Calculated properties

Calculations on monoclinic Li5ReO6 (space group C2/m) (300 K) with r2SCAN meta-GGA yield a lattice thermal conductivity of 3.6 W/(m K), an isotopically pure lattice thermal conductivity of 3.6 W/(m K), a lattice thermal conductivity in 100 nm grains of 2.9 W/(m K), a lattice thermal diffusivity of 1.0 mm²/s, an isochoric heat capacity of 3.57 MJ/(m³ K) and a heat capacity weighted anharmonic linewidth percent of frequency of 5.6.
With r²SCAN+U, we obtain for monoclinic MnV2O6 (space group C2/c) (300 K) a lattice thermal conductivity (a) of 2.3 W/(m K), a lattice thermal conductivity (b) of 2.3 W/(m K) and a lattice thermal conductivity (c) of 3.7 W/(m K).
With r2SCAN meta-GGA, we obtain for alpha-Co2Si (600 K) (remark: metallic, and in good metals electrons carry most of the heat; the lattice part leaves out scattering by electrons, so may be too high) a lattice thermal conductivity of 4.5 W/(m K), an isotopically pure lattice thermal conductivity of 4.5 W/(m K), a lattice thermal conductivity in 100 nm grains of 3.7 W/(m K), a lattice thermal diffusivity of 1.2 mm²/s, an isochoric heat capacity of 3.83 MJ/(m³ K) and a heat capacity weighted anharmonic linewidth percent of frequency of 3.0.
With r²SCAN+U, we obtain for orthorhombic MgNiSnO4 (space group Imma) (300 K) a lattice thermal conductivity (a) of 25 W/(m K), a lattice thermal conductivity (b) of 30 W/(m K) and a lattice thermal conductivity (c) of 24 W/(m K).
With r2SCAN meta-GGA, we obtain for orthorhombic Sr2PdF6 (space group Cmce) (300 K) a lattice thermal conductivity of 3.4 W/(m K), an isotopically pure lattice thermal conductivity of 3.4 W/(m K), a lattice thermal conductivity in 100 nm grains of 2.4 W/(m K), a lattice thermal diffusivity of 1.4 mm²/s, an isochoric heat capacity of 2.35 MJ/(m³ K) and a heat capacity weighted anharmonic linewidth percent of frequency of 3.7.
With r2SCAN meta-GGA, we obtain for tetragonal Ag2CuAsS4 (space group I-4) (300 K) a lattice thermal conductivity (a) of 0.47 W/(m K), a lattice thermal conductivity (b) of 0.47 W/(m K) and a lattice thermal conductivity (c) of 0.39 W/(m K).
With r²SCAN+rVV10, we obtain for L-SbOF (300 K) a lattice thermal conductivity (a) of 1.1 W/(m K), a lattice thermal conductivity (b) of 6.8 W/(m K) and a lattice thermal conductivity (c) of 1.0 W/(m K).
Calculations on Ni2Te3O8 (space group C2/c) (at 600 K) with r²SCAN+U yield a lattice thermal conductivity (a) of 2.0 W/(m K), a lattice thermal conductivity (b) of 1.8 W/(m K) and a lattice thermal conductivity (c) of 2.3 W/(m K).
With r2SCAN meta-GGA, we obtain for orthorhombic Mg2AlO2(BO3) (space group Pbam) (600 K) a lattice thermal conductivity of 9.3 W/(m K), an isotopically pure lattice thermal conductivity of 9.5 W/(m K), a lattice thermal conductivity in 100 nm grains of 7.9 W/(m K), a lattice thermal diffusivity of 2.3 mm²/s, an isochoric heat capacity of 4.00 MJ/(m³ K) and a heat capacity weighted anharmonic linewidth percent of frequency of 2.4.
With r²SCAN+rVV10, we obtain for monoclinic CrPSeS3 (space group C2/m) (600 K) a lattice thermal conductivity (a) of 7.1 W/(m K), a lattice thermal conductivity (b) of 4.5 W/(m K) and a lattice thermal conductivity (c) of 0.98 W/(m K).
Calculations on orthorhombic SrCaGe (space group Pnma) (300 K) with r2SCAN meta-GGA yield a lattice thermal conductivity (a) of 1.7 W/(m K), a lattice thermal conductivity (b) of 1.9 W/(m K) and a lattice thermal conductivity (c) of 1.9 W/(m K).
With r²SCAN+U, we obtain for Ca2MnTaO6 (space group P21/m) (at 300 K) a lattice thermal conductivity of 4.8 W/(m K), an isotopically pure lattice thermal conductivity of 4.8 W/(m K), a lattice thermal conductivity in 100 nm grains of 3.6 W/(m K), a lattice thermal diffusivity of 1.7 mm²/s, an isochoric heat capacity of 2.77 MJ/(m³ K) and a heat capacity weighted anharmonic linewidth percent of frequency of 2.2.
With r2SCAN meta-GGA, we obtain for ErBi2O4Cl (space group P4/mmm) (at 600 K) a lattice thermal conductivity (a) of 4.4 W/(m K), a lattice thermal conductivity (b) of 4.4 W/(m K) and a lattice thermal conductivity (c) of 0.68 W/(m K).